PBEsol, with the gap widened to HSE06's predicts that ordered Cd0.5Zn0.5S [P-4m2] has an electronic part of the relative permittivity after widening the bandgap to that of HSE06 of 5.2 and a static dielectric constant with the band gap corrected to the HSE06 value of 8.8.
PBEsol, with the gap widened to HSE06's gives geikielite (MgTiO3) [R-3] an electronic part of the relative permittivity after widening the bandgap to that of HSE06 of 4.1 and a static dielectric constant with the band gap corrected to the HSE06 value of 18.4.
PBEsol, with the gap widened to HSE06's predicts that AsGaSeSi [R3m] (carriers: holes) has an electronic part of the relative permittivity after widening the bandgap to that of HSE06 of 8.4 and a static dielectric constant with the band gap corrected to the HSE06 value of 9.8.